| compound | symmetry | method | result |
|---|---|---|---|
| Li₂SnSe₃ | Cmc2₁ | r2SCAN+rVV10 | volume of the conventional unit cell (72 atoms) 1850 Å³ |
| Cs₂KSbF₆ | R3m | r2SCAN+U | volume of the conventional unit cell (hexagonal axes, 30 atoms) 635.1 Å³ |
| NaKSeS | P3m1 | MACE-MPA-0 (machine-learned potential) | volume of the conventional unit cell 121.3 Å³; number of atoms in the cell 4 |
| HfMoSi | Pnma | GGA-PBE | volume of the conventional unit cell (Z = 4) 199.8 Å³ |
| Ru3AgS3 | P63/m | PET-MAD-S 1.6 (machine-learned potential) | volume of the conventional unit cell (Z = 2) 231.6 Å³; volume per atom 16.54 Å³ |
| Hf2Si | I4/mcm | r²SCAN | volume of the conventional unit cell 221.6 Å³; number of atoms in the cell 12 |
| breithauptite (NiSb) | - | r2SCAN+rVV10 | volume of the conventional unit cell 67.68 Å³; number of formula units Z 2 |
| Hf₄AlPC₂ | P6̄m2 | r2SCAN+SOC | volume of the conventional unit cell (8 atoms) 126.8 Å³; volume per atom 15.85 Å³ |
| Zn(IO3)2 | P21 | r2SCAN+U+rVV10 | volume of the conventional unit cell (Z = 2) 256.1 Å³; volume per atom 14.23 Å³ |
| KNaLi6Pb2O8 | P1 | r²SCAN | volume of the conventional unit cell 214.9 Å³; number of formula units Z 1 |
| HfPt₂S₆ | P3̄1m | MACE-MPA-0+D3(BJ) (machine-learned potential) | volume of the conventional unit cell (9 atoms) 176.4 Å³ |
| Al₄InP₂Sb₃ | Imm2 | PET-OMat-S (machine-learned potential) | volume of the conventional unit cell 543.4 Å³; number of formula units Z 2 |